First-principles data

1. Sr3Mn2SbO8 (space group Pmm2): PBE+U (remark: another spin order may be lower) total magnetic moment 7.0 μB/formula unit
2. BiTaBr2F6 (space group C2): r²SCAN+rVV10 total magnetic moment 0.00 μB/formula unit
3. Ca2Ta2O6F (space group Fd-3m): r²SCAN+rVV10 total magnetic moment 0.96 μB/formula unit
4. BaPt (space group P6<sub>3</sub>/mmc): r²SCAN+rVV10 total magnetic moment 0.00 μB/formula unit
5. La<sub>3</sub>Bi<sub>2</sub>S (space group P-3m1): DFT-r2SCAN total magnetic moment 0.00 μB/formula unit
6. AuGeTe (space group P2<sub>1</sub>3): r²SCAN+rVV10 total magnetic moment 0.00 μB/formula unit
7. Zr<sub>2</sub>N<sub>2</sub>Se (space group P6<sub>3</sub>/mmc): DFT-r2SCAN total magnetic moment 0.00 μB/formula unit
8. barium manganese arsenide (space group I4/mmm): r²SCAN+D3 (remark: in its own antiferromagnetic order) total magnetic moment 0.00 μB/formula unit